First-principles data

Formula & Symmetry & Theory & Result \\
\hline
MnPTe$_3$ & No. 12 & rev-vdW-DF2 & unit cell volume (20 atoms) 523.9 Å³ \\
PbCd$_2$STe$_2$ & No. 156 & DFT (LDA) & unit cell volume (Z = 1) 189.2 Å³; volume per atom 31.53 Å³ \\